We ran r2SCAN+rVV10 on CsGaC9Te2 (space group C2/m) and found that its cell volume V is 1935 Å³, its number of atoms in the cell is 104 and its volume per atom is 18.61 Å³.

When triclinic SnSi2P3 (space group P1, No. 1) is calculated with rVV10 (remark: doubtful: it relaxed to a cell whose proportions differ from the given one's by over 8%), the volume of the conventional unit cell (Z = 2) is 277.5 Å³.

When hexagonal Mg2PdAl (space group P63/mmc, No. 194) is calculated with HISS, the cell volume V (8 atoms) is 144.0 Å³ and the volume per atom is 18.00 Å³.

When monoclinic Rh10SnPb (space group C2/m, No. 12) is calculated with DFT (r2SCAN), the volume of the unit cell is 356.8 Å³ and the number of atoms in the cell is 24.

We ran B3LYP on orthorhombic lithium perchlorate (space group Pnma, No. 62) and found that its unit cell volume is 300.2 Å³ and its number of formula units Z is 4.

When LiAgZnSiSe4 (space group I-4) is calculated with PET-MAD-S 1.6+D3(BJ) (machine-learned potential), the cell volume V is 364.1 Å³ and the number of atoms in the cell is 16.

We ran DFT (PBE) on rhombohedral lithium perrhenate (space group R-3m, No. 166) and found that its cell volume (hexagonal axes) is 812.5 Å³ and its number of formula units Z is 6.

We ran DFT (PBEsol) on Zr3WRu2Si3 (space group Amm2) and found that its unit-cell volume (18 atoms) is 284.8 Å³.

We ran vdW-DF2 on orthorhombic Ca3Te2Se (space group Immm, No. 71) and found that its conventional cell volume (Z = 2) is 386.9 Å³ and its volume per atom is 32.24 Å³.

We ran DFT (r2SCAN) on tetragonal Sr2BeN2 (space group I4/mmm, No. 139) and found that its unit cell volume is 172.3 Å³ and its number of formula units Z is 2.

We ran PET-OMat-S (machine-learned potential) on monoclinic Mg3ZnS4 (space group C2/m, No. 12) and found that its unit cell volume is 281.2 Å³ and its number of formula units Z is 2.

We ran DFT (r2SCAN) on monoclinic La2In3N5 (space group Cm, No. 8) and found that its volume of the unit cell (Z = 2) is 348.8 Å³ and its volume per atom is 17.44 Å³.